Hf3Si2N (space group P-3m1); PET-OMat-S (machine-learned potential) (remark: doubtful: it relaxed to a cell whose proportions differ from the given one's by over 8%); volume of the conventional unit cell 98.05 Å³; number of atoms in the cell 6
orthorhombic HfZrSi2O8 (space group Cmmm); DFT (PBE); conventional cell volume 252.4 Å³; number of formula units Z 2
monoclinic ordered Al2Se1.5S1.5 (space group Cm); rVV10; cell volume V 438.5 Å³; number of atoms in the cell 20
TaMo2Se4Te2 (space group P3m1); SCAN+rVV10; cell volume (Z = 1) 206.5 Å³; volume per atom 22.94 Å³
3R-CaGe2 (space group R-3m); r2SCAN meta-GGA; unit-cell volume (hexagonal axes) 214.8 Å³; number of atoms in the cell 9
CuInSiS4 (space group I-4); r2SCAN meta-GGA; cell volume V 305.1 Å³; number of atoms in the cell 14
CsRbNa2S2 (space group P4mm); HSE06 hybrid DFT; volume of the conventional unit cell (6 atoms) 175.7 Å³
antifluorite Na2S (space group Fm-3m); PET-MAD-S 1.6+D3(BJ) (machine-learned potential); unit cell volume (12 atoms) 267.9 Å³; volume per atom 22.32 Å³
cubic disilver oxide; PBE+D3; unit-cell volume 112.3 Å³; number of atoms in the cell 6; volume per atom 18.71 Å³
tetragonal GaTa5Ge2 (space group I4/mcm); r2SCAN meta-GGA; unit-cell volume (Z = 4) 527.4 Å³
tetragonal Zn5S4Te (space group I-4m2); r2SCAN meta-GGA; volume of the unit cell 424.1 Å³; number of formula units Z 2
tetragonal InAlIr6V4 (space group I4/mmm); HISS; cell volume 333.0 Å³; number of formula units Z 2; volume per atom 13.87 Å³
orthorhombic Ru3Ba4O10 (space group Cmce); vdW-DF-cx; volume of the unit cell (68 atoms) 981.2 Å³
orthorhombic AgCuAu2Ba4As4 (space group Imm2); HSEsol; unit-cell volume 626.8 Å³; number of formula units Z 2
Tl4ScOsO4F4 (space group Cmmm); r2SCAN+rVV10; volume of the unit cell 464.0 Å³; number of formula units Z 2
Pd2AgAuZn (space group Cmcm); r2SCAN meta-GGA; cell volume 309.7 Å³; number of atoms in the cell 20
orthorhombic NiCo2Zr2 (space group Immm); DFT (PBEsol); unit cell volume (Z = 2) 145.9 Å³; volume per atom 14.59 Å³
VRu3 (space group Pm-3m); r2SCAN meta-GGA; conventional cell volume 53.80 Å³; number of formula units Z 1; volume per atom 13.45 Å³
trigonal ordered Mg0.5Zn0.5O (space group P3m1); PET-MAD-S 1.6+D3(BJ) (machine-learned potential); unit-cell volume 46.62 Å³; number of atoms in the cell 4
trigonal VTi5C3 (space group P31m); DFT (PBEsol); volume of the conventional unit cell (9 atoms) 111.9 Å³
tetragonal ZnRhLa2 (space group P4/mmm); DFT (PBE); unit cell volume 99.76 Å³; number of atoms in the cell 4
Ca2Pd2In (space group Immm); DFT (PBEsol); volume of the conventional unit cell 223.8 Å³; number of atoms in the cell 10
rhombohedral Zn3CdMg2O6 (space group R3); SevenNet-l3i5 (machine-learned potential); cell volume (hexagonal axes) 468.8 Å³; number of atoms in the cell 36
α-potassium acid fluoride (space group I4/mcm); r2SCAN+D4; unit cell volume (16 atoms) 210.1 Å³
Li6UO6 (space group R-3); PET-MAD-S 1.6 (machine-learned potential); unit cell volume (hexagonal axes) 447.5 Å³; number of formula units Z 3
orthorhombic Ga2NiLa (space group Cmmm); DFT (PBEsol); volume of the unit cell (16 atoms) 306.6 Å³
hexagonal GaRhTi (space group P6_3/mmc); OFR2; conventional cell volume 85.86 Å³; number of atoms in the cell 6
tetragonal BiOBr (space group P4/nmm); CHGNet 0.3.0+D3(BJ) (machine-learned potential); volume of the unit cell (Z = 2) 124.4 Å³; volume per atom 20.73 Å³
stannite Cu2ZnSiTe4 (space group I-42m); MS1; cell volume V (Z = 2) 419.9 Å³
monoclinic SnGaInPt3La3 (space group Pm); r2SCAN meta-GGA; unit cell volume 208.7 Å³; number of atoms in the cell 9; volume per atom 23.18 Å³
InAu2Sb3 (space group Imm2); DFT (PBE); unit-cell volume (Z = 2) 347.0 Å³
tetragonal BeMn4Zr2N2 (space group I4mm); r2SCAN+rVV10; volume of the conventional unit cell 230.4 Å³; number of atoms in the cell 18; volume per atom 12.80 Å³